Crystal & Space group & Theory & Refractive index at long wavelengths & Electronic permittivity & Refractive index at 589 nm & Birefringence at long wavelengths & Birefringence at 589 nm & Onset of direct absorption at 1 per μm [eV] \\
\hline
GeHNa & P2$_{1}$/m & r²SCAN shifted to the HSE06 gap & 3.07 & 9.41 & 3.47 & 1.065 & 1.861 & 0.63 \\